1. Y4PSe2S (P2/m, no. 10): r2SCAN elastic constant C46 24.8 GPa
2. K2Cd(SeO4)2·2H2O (P-1, no. 2): r2SCAN elastic constant C11 53.6 GPa, elastic constant C12 20.3 GPa, elastic constant C13 39.7 GPa, elastic constant C22 52.4 GPa, elastic constant C23 17.1 GPa, elastic constant C33 69.8 GPa
3. Y3CSb (Cmcm, no. 63): r2SCAN elastic constant C44 61.1 GPa, elastic constant C55 60.9 GPa, elastic constant C66 59.8 GPa
4. KPdPaS3 (Cmcm): r2SCAN elastic constant C44 11.7 GPa, elastic constant C55 28.2 GPa, elastic constant C66 18.3 GPa
5. Y3CTe (Cmcm, no. 63): r2SCAN elastic constant C44 55.0 GPa, elastic constant C55 59.5 GPa, elastic constant C66 62.1 GPa
6. AgPtScO4 (silver platinum scandium oxide) (Imma, no. 74): r2SCAN elastic constant C11 233 GPa, elastic constant C12 108 GPa, elastic constant C13 116 GPa, elastic constant C22 228 GPa, elastic constant C23 122 GPa, elastic constant C33 158 GPa
7. Ti2TaSe6 (titanium tantalum selenide) (C2/m, no. 12): r²SCAN+rVV10 elastic constant C46 20.4 GPa
8. Li4As2O7 (lithium pyroarsenate) (P-1, no. 2): r2SCAN elastic constant C24 14.2 GPa, elastic constant C25 -0.2 GPa, elastic constant C26 -1.7 GPa, elastic constant C34 -8.8 GPa, elastic constant C35 -3.9 GPa, elastic constant C36 -5.0 GPa